{"formula": "tungsten(100) (Im3̄m) on top of copper monotelluride (001) (Pmmn)", "xc": "r²SCAN+rVV10", "separation work [J m-2]": 2.34, "minimum distance across the interface d_min [Å]": 2.76, "CPD [eV]": -0.47}
{"formula": "monoclinic P₈Sr₅", "sg": "No. 12", "case": "S at the P position, 4i site at (0.29, 0, 0.74)", "xc": "HSE06", "remark": "further charges may be stable", "(+/-) charge transition level above the VBM [eV]": 1.23, "(+/-) charge transition level below the CBM [eV]": 0.64}
{"formula": "triclinic GeNb₂O₇", "sg": "No. 1", "xc": "r²SCAN+rVV10", "E_form [eV per atom]": -2.56}
{"formula": "orthorhombic CuMgS₄Sn", "sg": "No. 74", "xc": "r2SCAN", "DOS(E_F) (with SOC) [per eV per atom]": 0.62}
{"formula": "K4VS4", "sg": "P42/nmc", "xc": "r²SCAN+rVV10", "electron mass m* in the basal (ab) plane [m0]": 6.3, "electron effective mass m_e* along the c direction [m0]": 7.2}
{"formula": "cubic HHoO", "sg": "No. 216", "xc": "SOGGA11", "remark": "doubtful: the cell isn't fully relaxed", "Poisson's ratio ν_H in the Hill approximation": 0.126, "longitudinal wave velocity of the polycrystalline aggregate [km/s]": 4.486, "polycrystalline transverse sound velocity [km/s]": 2.936, "Debye temperature Θ_D from the average sound velocity [K]": 415.5}
{"formula": "monoclinic BBrMg₂N₂", "sg": "No. 15", "case": "for T = 300 K", "xc": "r2SCAN", "lattice thermal conductivity [W m⁻¹ K⁻¹]": 4.4, "lattice thermal conductivity κ_pure of isotopically pure material [W m⁻¹ K⁻¹]": 4.5, "lattice thermal conductivity including grain-boundary scattering (100 nm grains) [W m⁻¹ K⁻¹]": 3.5, "thermal diffusivity α (lattice only) [mm²/s]": 2.3, "isochoric heat capacity per unit volume [MJ/(m³ K)]": 1.95, "heat-capacity-weighted anharmonic linewidth (% of frequency)": 1.9}
{"formula": "orthorhombic NiPt", "sg": "No. 59", "xc": "r2SCAN", "DOS(E_F) (with SOC) [per eV per atom]": 1.14, "cohesive energy with SOC [eV per atom]": 4.92}
{"formula": "CaTeSe2", "sg": "P4/mmm", "xc": "r²SCAN+rVV10", "avg. Bader vol. (Ca) [Å^3]": 14.2, "avg. Bader vol. (Te) [Å^3]": 28.9, "avg. Bader vol. (Se) [Å^3]": 31.8}
{"formula": "tetragonal Au₂InZr₃", "sg": "No. 123", "xc": "r2SCAN", "total spin magnetic moment with spin-orbit coupling [μB per formula unit]": 0.09}
{"formula": "BiGaGeO5", "sg": "C2/c", "xc": "r2SCAN", "V_zz at the Bi nucleus [×10²¹ V/m²]": -54.4, "Bi-site field-gradient asymmetry parameter": 0.57, "Bi quadrupolar coupling magnitude [MHz]": 555, "frequency of the uppermost Bi NQR line [MHz]": 90.0, "V_zz at the Ga nucleus [×10²¹ V/m²]": -11.3, "Ga-site field-gradient asymmetry parameter": 0.55}
{"formula": "anti-CdI2-type dititanium monoxide", "case": "+2% [11̄00] uniaxial strain, lateral dimensions fixed", "xc": "GFN1-xTB (tight binding)", "lowest optical-branch frequency at the BZ center (negative for an imaginary mode) [1/cm]": 152.8}
{"formula": "cubic Be₃HgTe₄", "sg": "No. 215", "xc": "PET-OMAD-S (machine-learned potential)", "remark": "without LO-TO splitting", "highest optical phonon frequency at Γ [1/cm]": 466}
{"formula": "monoclinic VW", "sg": "No. 11", "xc": "r2SCAN", "reflectivity at 450 nm [%]": 55, "reflectivity at 550 nm [%]": 55, "reflectivity at 633 nm [%]": 57, "reflectivity at 650 nm [%]": 57}
{"formula": "rhombohedral CdSe (cadmium(II) selenide)", "sg": "No. 160", "xc": "r²SCAN+rVV10 shifted to the HSE06 gap", "long-wavelength index of refraction": 2.47, "clamped-ion dielectric permittivity ε(∞)": 6.12, "index of refraction at 589 nm": 2.67, "long-wavelength refractive-index anisotropy": 0.006, "birefringence at 589 nm": 0.020, "direct optical absorption onset E_onset at 1 μm⁻¹ [eV]": 1.59, "observed": "CdSe (P63mc): refractive index 2.45, electronic permittivity 6.2, size of the birefringence 0.0195 (single crystal, at 2600 nm)"}
{"formula": "RuB", "sg": "I41md", "case": "(110) surface, 5.0 Å film", "xc": "PBEsol", "surface formation energy [J m-2]": 3.47}
{"formula": "β-Al₀.₇₅In₀.₅Ga₀.₇₅O₃/β-(Al₀.₁₂₅Ga₀.₈₇₅)₂O₃ heterojunction grown on β-Al₀.₇₅In₀.₅Ga₀.₇₅O₃(001)", "xc": "a dielectric-dependent hybrid + spin-orbit coupling", "band offset CBM(second layer) − CBM(first layer) [eV]": 0.020, "calculated bandgap of the first layer [eV]": 4.942, "calculated bandgap of the second layer [eV]": 4.954}
{"formula": "monoclinic AlGa₂InO₆", "sg": "No. 8", "xc": "rVV10", "cell volume per atom [Å³ per atom]": 11.5}
{"formula": "orthorhombic Bi₃Hf₄Te", "sg": "No. 59", "xc": "r²SCAN+rVV10", "cell volume per atom [Å³ per atom]": 25.7}
{"formula": "monoclinic HfO₁₂Si₄Ti(100) surface", "sg": "No. 5", "xc": "r2SCAN", "surface formation energy [J m-2]": 0.79}
{"formula": "tetragonal Mn₅MoV₄", "sg": "No. 123", "xc": "r²SCAN + spin-orbit coupling", "spin contribution to the magnetization [T]": 0.21}
{"formula": "orthorhombic C₄H₄Li₂O₆ (dilithium tartrate)", "sg": "No. 20", "xc": "r²SCAN+rVV10", "modulus of rigidity (G) [GPa]": 13.8, "modulus of elasticity in tension [GPa]": 36.5, "Poisson's ratio (μ)": 0.32, "volumetric mass density [g/cm³]": 1.81, "bulk modulus of elasticity [GPa]": 29.6, "Ranganathan–Ostoja-Starzewski anisotropy index": 1.1}
{"formula": "tetragonal EuHg₄Sn₄Sr", "sg": "No. 99", "xc": "r2SCAN", "E_form [eV per atom]": -0.31}
{"formula": "palladium(111) (Fm3̄m)/barium germanate (001) (P2₁2₁2₁)", "xc": "r²SCAN+rVV10 with HSE06 band edges", "remark": "this method failed a lab check: a barrier's change between two metals on one substrate", "φ_Bn [eV]": 2.30, "φ_Bp [eV]": 3.21}